First-principles data

Compound & Space group & Method & Mean bond length between the P site and its 4 nearest neighbours [Å] \\
\hline
monoclinic Cd₃Sc₃P₃SeS₂ & Cm & HSE & 2.545 \\